Calculated properties

AgPd7Al intermetallic (space group Imm2, No. 44) by LDA (remark: doubtful: it includes the strain energy of another functional's geometry) → energy relative to the composition-weighted average of Pd8Al and Ag8Al in their I4/mmm forms -13.66 meV atom⁻¹